Formula & Symmetry & Functional & Result \\
\hline
TaNi12Ge3 & #123 & DFT (r2SCAN) & states at the Fermi level per eV per atom of its element (Ta 5d) 0.097; states at the Fermi level per eV per atom of its element (Ni 3d) 0.22; states at the Fermi level per eV per atom of its element (Ge 4s) 0.003; states at the Fermi level per eV per atom of its element (Ge 4p) 0.18 \\
HfNb2Fe9 & #166 & DFT (r2SCAN) & states at the Fermi level per eV per atom of its element (Hf 5d) 0.32; states at the Fermi level per eV per atom of its element (Nb 4d) 1.28; states at the Fermi level per eV per atom of its element (Fe 3d) 0.43 \\
Zr5SiSb3 & #193 & DFT (r2SCAN) & states at the Fermi level per eV per atom of its element (Zr 4d) 0.62; states at the Fermi level per eV per atom of its element (Si 3p) 0.097; states at the Fermi level per eV per atom of its element (Sb 5s) 0.011; states at the Fermi level per eV per atom of its element (Sb 5p) 0.091 \\
Ba2PdAl7 & #115 & DFT (r2SCAN) & states at the Fermi level per eV per atom of its element (Ba 5d) 0.54; states at the Fermi level per eV per atom of its element (Pd 4d) 0.26; states at the Fermi level per eV per atom of its element (Al 3p) 0.36 \\
Y4Mg3Pt2 & #10 & DFT (r2SCAN) & states at the Fermi level per eV per atom of its element (Y 4d) 0.99; states at the Fermi level per eV per atom of its element (Pt 5d) 0.11 \\
Sr2PtGaN & P21/m & DFT (r2SCAN) & states at the Fermi level per eV per atom of its element (Sr 4d) 0.26; states at the Fermi level per eV per atom of its element (Pt 5d) 0.11; states at the Fermi level per eV per atom of its element (Ga 4s) 0.068; states at the Fermi level per eV per atom of its element (Ga 4p) 0.31; states at the Fermi level per eV per atom of its element (N 2p) 0.19 \\
CrTiN2 & #166 & DFT (r2SCAN) & states at the Fermi level per eV per atom of its element (Cr 3d) 0.20; states at the Fermi level per eV per atom of its element (Ti 3d) 0.68; states at the Fermi level per eV per atom of its element (N 2p) 0.060 \\
Ba2InAl & #44 & DFT (r2SCAN) & states at the Fermi level per eV per atom of its element (Ba 5d) 0.65; states at the Fermi level per eV per atom of its element (In 5s) 0.020; states at the Fermi level per eV per atom of its element (In 5p) 0.52; states at the Fermi level per eV per atom of its element (Al 3p) 0.63 \\
Y6C2O3N & #12 & DFT (r2SCAN) & states at the Fermi level per eV per atom of its element (Y 4d) 0.24; states at the Fermi level per eV per atom of its element (C 2p) 0.055; states at the Fermi level per eV per atom of its element (O 2p) 0.028; states at the Fermi level per eV per atom of its element (N 2p) 0.030 \\
SnBi3 & #166 & r2SCAN+rVV10 & states at the Fermi level per eV per atom of its element (Sn 5s) 0.12; states at the Fermi level per eV per atom of its element (Sn 5p) 0.45; states at the Fermi level per eV per atom of its element (Bi 6s) 0.030; states at the Fermi level per eV per atom of its element (Bi 6p) 0.26 \\
CaNi3P2 & #12 & DFT (r2SCAN) & states at the Fermi level per eV per atom of its element (Ca 3d) 0.21; states at the Fermi level per eV per atom of its element (Ni 3d) 0.68; states at the Fermi level per eV per atom of its element (P 3p) 0.37 \\
LiAc2IrO6 & #14 & DFT (r2SCAN) & states at the Fermi level per eV per atom of its element (Ac 6d) 0.034; states at the Fermi level per eV per atom of its element (Ac 5f) 0.011; states at the Fermi level per eV per atom of its element (Ir 5d) 0.82; states at the Fermi level per eV per atom of its element (O 2p) 0.099 \\